Simulation summary

orthorhombic AlCl5I2 (space group Pmn2_1), (011) facet by r²SCAN+rVV10 → surface energy 0.08 J/m²
cubic Ru3Ti (space group Pm-3m), (111) facet by r²SCAN → surface energy 2.25 J/m²
tetragonal CaGe2Ni2 (space group I4/mmm), (102) facet, no spin by GGA-PBEsol → surface energy 1.26 J/m²
hexagonal B4W (space group P6_3/mmc), (10-11) facet by r²SCAN+rVV10 → surface energy 3.38 J/m²
orthorhombic SiY3 (space group Pnma), (100) facet, top layer 2 Y, then Si by r²SCAN → surface energy 1.32 J/m²
monoclinic CuITe2 (space group P2_1/c), (001) facet by r²SCAN+rVV10 → surface energy 0.17 J/m²
Fe3GaAl2 (space group P4/mmm), (110) surface, 8.1 Å film by r²SCAN (remark: doubtful: it includes the strain energy of another functional's geometry) → surface energy 1.25 J/m²
monoclinic CsPdTe (space group C2/m), (010) facet, 9.1 Å film by HSE (remark: doubtful: it includes the strain energy of another functional's geometry) → surface energy 0.52 J/m²
triclinic Cs8F21H3K4La4 (space group P-1), (-111) facet by r²SCAN → surface energy 0.27 J/m²
hexagonal GeOsSc (space group P-62m), (20-21) facet by GGA-PBEsol → surface energy 2.10 J/m²
orthorhombic Ba3NaO (space group Amm2), (010) facet by r²SCAN → surface energy 0.22 J/m²
hexagonal Ga3IrSc3Si2 (space group P-62m), (10-11) facet, top layer half a layer of Ga, then Sc by r²SCAN → surface energy 1.63 J/m²